Crystal & Space group & Method & Result \\
\hline
Li2EuGeSe2S2 & C2 & DFT-r2SCAN & cell volume V (16 atoms) 354.7 Å³ \\
CoLa$_{2}$Sr & R-3m, No. 166 & DFT-r2SCAN & cell volume V (hexagonal axes) 446.0 Å³; number of formula units Z 3 \\
Na$_{2}$FrAsS$_{4}$ & I-42m, No. 121 & DFT-PBEsol & cell volume V (Z = 2) 453.9 Å³ \\
Al$_{7}$Cu & C2/m, No. 12 & DFT-PBEsol & cell volume V 247.2 Å³; number of atoms in the cell 16 \\
spinel Cr$_{2}$CoO$_{4}$ & - & BLYP & cell volume V 603.1 Å³; number of formula units Z 8 \\
Cu$_{2}$BaSb$_{2}$ & I4/mmm, No. 139 & DFT-r2SCAN & cell volume V (Z = 2) 242.4 Å³ \\
C$_{2}$H$_{4}$O$_{6}$P$_{2}$Sn$_{2}$ & P2$_{1}$/c, No. 14 & r2SCAN+rVV10 & cell volume V 389.4 Å³; number of atoms in the cell 32 \\
InRh$_{2}$Lu & Fm-3m, No. 225 & r2SCAN+rVV10 & cell volume V 273.4 Å³; number of atoms in the cell 16 \\